Calculated properties

HfTe2 (space group P63mc) was studied in r2SCAN+D4, where its unit cell volume equals 191.9 Å³, its number of formula units Z equals 2 and its volume per atom equals 31.99 Å³.
V2Mn (space group P-3m1) was studied in SevenNet-l3i5 (machine-learned potential), where its unit cell volume (Z = 1) equals 37.83 Å³.
Within r2SCAN+rVV10, Fe3Te (space group P4/nmm) is found to have a unit cell volume (16 atoms) of 287.2 Å³.
Within PBEsol, ZnBi2TiO6 (space group R3) is found to have a unit cell volume (hexagonal axes, Z = 3) of 376.7 Å³.